Computed values

When NaLa6FeI12 (R-3) is calculated with DFT-HSE06, the high-frequency dielectric constant is 5.02, the index of refraction is 2.24, the birefringence Δn is 0.069, the below-bandgap Fresnel reflectance is 0.147 and the optical polarizability is 112 Å³ per formula unit. When BaWO2F4 (P2/c) is calculated with r2SCAN shifted to the HSE06 gap, the nb(589 nm) is 1.69, the RI at 589 nm (along c) is 1.71 and the n(589 nm) for E ⊥ bc is 1.73. We ran DFT-r2SCAN on monoclinic sodium neptunium molybdenum nitride (Na₃Np₂MoN₆) (C2/m) and found that its electron density-of-states effective mass is 7.1 m_e, its NC (300 K) is 4.8e+20 cm⁻³, its spacing of the two lowest conduction bands in the spin channel of the CBM is 0.04 eV, its valence-band hole effective mass is 0.43 m_e, its effective hole mass for density of states calculations is 4.7 m_e and its effective DOS Nv (T = 300 K) is 2.5e+20 cm⁻³. We ran r2SCAN+rVV10 on orthorhombic ErSCl (Pmmn) and found that its specific isochoric heat capacity cv at T = 298 K is 0.297 J g⁻¹ K⁻¹.